First-principles data

Crystal, Symmetry, Case, Method, Remark, Result
CuHf2Bi3, P-4m2, -, WC, -, density of states within about 0.2 eV of the Fermi level 0.614 states/eV per atom
SrAg2Pb2, P4/nmm, -, r²SCAN, doubtful, density of states within about 0.2 eV of the Fermi level 0.497 states/eV per atom
Ba3Pb2Si2, "Immm, orthorhombic", -, N12, -, density of states within about 0.2 eV of the Fermi level 0.807 states/eV per atom
Ca2PdN2, "I4/mmm, tetragonal", -, r2SCAN-L, -, density of states within about 0.2 eV of the Fermi level 0.909 states/eV per atom
Ti2N2Se, "P-3m1, trigonal", on the lattice of Hf2N2Se, GGA-PBEsol, -, density of states within about 0.2 eV of the Fermi level 0.251 states/eV per atom
HgInAs, "C2/m, monoclinic", on the lattice of HgInSb, r²SCAN, -, density of states within about 0.2 eV of the Fermi level 0.344 states/eV per atom
TaVGa, "Imma, orthorhombic", "+1% biaxial strain in the (100) plane, other dimensions held", r2SCAN-L, -, density of states within about 0.2 eV of the Fermi level 0.736 states/eV per atom
Pd2InHf, "P4/mmm, tetragonal", -, WC+SOC, -, density of states within about 0.2 eV of the Fermi level 0.528 states/eV per atom; mean Fermi velocity 4.184 10⁵ m/s
Zr2PdCu, P4/mmm, -, HSE, -, density of states within about 0.2 eV of the Fermi level 0.724 states/eV per atom; mean Fermi velocity 3.537 10⁵ m/s
TiZn2Al5, "C2/m, monoclinic", -, GGA-PBEsol, -, density of states within about 0.2 eV of the Fermi level 0.342 states/eV per atom
Cu4As, "I4/m, tetragonal", -1.2% uniaxial strain along [110], SOGGA11, -, "density of states within about 0.2 eV of the Fermi level 0.328 states/eV per atom; energy relative to the unstrained cell 0.624 meV/atom; uniaxial stress, positive in tension -0.871 GPa"
W5MoAl2, "P-4m2, tetragonal", -, WC, -, density of states within about 0.2 eV of the Fermi level 0.428 states/eV per atom
Al3As2Sb, "Immm, orthorhombic", -, PBEsol+D3, -, density of states within about 0.2 eV of the Fermi level 0.351 states/eV per atom
TiTa2Ru4Al, -, "slab cut parallel to the (110) plane, about 9 Å thick, with Ir for the outermost Al", HSE, -, density of states within about 0.2 eV of the Fermi level 0.485 states/eV per atom
WNb2, "P-1, triclinic", on the lattice of WMo2, DFT-LDA, -, density of states within about 0.2 eV of the Fermi level 0.813 states/eV per atom
CGe2Si7, "R3m, rhombohedral", -, r2SCAN+rVV10, -, density of states within about 0.2 eV of the Fermi level 0.037 states/eV per atom
TiW, "Cmme, orthorhombic", "(010) face, 4.5 Å film", GGA-PBEsol, -, density of states within about 0.2 eV of the Fermi level 1.972 states/eV per atom
SrNi2As2, "I4/mmm, tetragonal", "+3% biaxial strain in the (100) plane, other dimensions held", GGA-PBEsol, -, "density of states within about 0.2 eV of the Fermi level 0.613 states/eV per atom; energy relative to the unstrained cell 16.34 meV/atom; mean in-plane stress, positive in tension 4.497 GPa"
Sr4ZnIn, "P4/mmm, tetragonal", "(110) face, 11.2 Å film", GGA-PBEsol, -, density of states within about 0.2 eV of the Fermi level 0.842 states/eV per atom
BaPbScTiO6, "F-43m, cubic", -, r²SCAN, doubtful, density of states within about 0.2 eV of the Fermi level 0.412 states/eV per atom
Ba3Cu2O5, "Immm, orthorhombic", -, GGA-PBEsol, -, density of states within about 0.2 eV of the Fermi level 0.211 states/eV per atom
CrB-type ZrSi, -, "(100) face, 9.3 Å film", HISS, -, density of states within about 0.2 eV of the Fermi level 0.548 states/eV per atom
Nb5CuAl4, "P4/mmm, tetragonal", +1.6% biaxial strain in the (110) plane, HSE, -, density of states within about 0.2 eV of the Fermi level 0.384 states/eV per atom
CaNi2Ga, "R-3m, rhombohedral", -, M06-SX, -, density of states within about 0.2 eV of the Fermi level 0.360 states/eV per atom; mean Fermi velocity 7.302 10⁵ m/s
anti-ThCr2Si2-type Gd2BiO2, -, -1% biaxial strain in the (001) plane, HSE, -, "density of states within about 0.2 eV of the Fermi level 0.104 states/eV per atom; spin polarisation near the Fermi level -1.45 %; largest spin moment on one atom 6.929 μB; energy relative to the unstrained cell 2.340 meV/atom; mean in-plane stress, positive in tension -1.849 GPa"
In3GaPSb3, R3m, -, GGA-PBEsol, -, density of states within about 0.2 eV of the Fermi level 0.046 states/eV per atom
Ti3Co, Immm, -, WC, -, density of states within about 0.2 eV of the Fermi level 1.240 states/eV per atom; mean Fermi velocity 2.338 10⁵ m/s
MoNi3, "Pmmn, orthorhombic", +2.4% biaxial strain in the (001) plane, DFT-LDA, -, density of states within about 0.2 eV of the Fermi level 0.863 states/eV per atom
MnRu5Ga4, "P4/mmm, tetragonal", -, optB86b-vdW, -, density of states within about 0.2 eV of the Fermi level 0.735 states/eV per atom; spin polarisation near the Fermi level 15.99 %; largest spin moment on one atom 2.552 μB
Ge2SiC, "P-4m2, tetragonal", -, r²SCAN, -, density of states within about 0.2 eV of the Fermi level 0.040 states/eV per atom
Ag7Sn, "Fm-3m, cubic", -, HSE12s, -, density of states within about 0.2 eV of the Fermi level 0.260 states/eV per atom
W2RuAg, "Pmm2, orthorhombic", at 4 GPa, r²SCAN, -, density of states within about 0.2 eV of the Fermi level 0.702 states/eV per atom; mean Fermi velocity 4.111 10⁵ m/s